First-principles data

Compound, Space group, Functional, Quadrupole resonance frequency of ⁷Li [MHz], Quadrupole coupling of ⁷Li [MHz]
triclinic lithium uranium molybdenum oxide (Li2UMo2O10), P-1, DFT-r2SCAN, 0.023, 0.043